Simulation summary

[r2SCAN+rVV10] hexagonal W3MoTe6Se2 in P-6m2: unit cell volume = 291.8 Å³, number of atoms in the cell = 12
[PBEsol] CsCl-type YbZn: unit cell volume = 42.81 Å³, number of atoms in the cell = 2, volume per atom = 21.41 Å³
[HISS] tetragonal Ag4SnSb in P4mm: unit cell volume (Z = 1) = 125.1 Å³
[rev-vdW-DF2] monoclinic Zr2WTiTe8 in C2/m: unit cell volume (24 atoms) = 657.6 Å³
[r2SCAN+U] tetragonal Sr4CaFe5O15 in P4/m: unit cell volume (25 atoms) = 282.2 Å³, volume per atom = 11.29 Å³
[r2SCAN+U+rVV10] tetragonal CuFeCl4 in P-42c: unit cell volume = 281.4 Å³, number of formula units Z = 2
[r2SCAN+rVV10] orthorhombic Rb4ICl7 in Amm2: unit cell volume = 870.8 Å³, number of formula units Z = 2
[HSE06] monoclinic La3Au2Si4 in C2/m: unit cell volume = 408.2 Å³, number of atoms in the cell = 18
[r2SCAN+rVV10] cubic CsNbO3 in Pm-3m: unit cell volume (Z = 1) = 69.40 Å³
[PET-OMAD-S (machine-learned potential)] Zr3SnN in Cmcm: unit cell volume (Z = 4) = 357.5 Å³
[LDA] Cs2Te in P63/mmc: unit cell volume = 257.6 Å³, number of atoms in the cell = 6
[MACE-MPA-0+D3(BJ) (machine-learned potential)] rhombohedral Li2SbNbO6 in R-3: unit cell volume (hexagonal axes, 30 atoms) = 321.6 Å³
[SOGGA11] orthorhombic Y2Se3 in Fddd: unit cell volume = 2407 Å³, number of formula units Z = 16
[MACE-MPA-0 (machine-learned potential)] AlSc2InN4 in I4/mmm: unit cell volume = 179.0 Å³, number of formula units Z = 2
[r2SCAN] orthorhombic K2Ga2As2O7 in Imm2: unit cell volume = 467.5 Å³, number of formula units Z = 2, volume per atom = 17.98 Å³
[PBE+D3(BJ)] trigonal Ti2WMoS8 in P3m1: unit cell volume = 213.2 Å³, number of formula units Z = 1, volume per atom = 17.77 Å³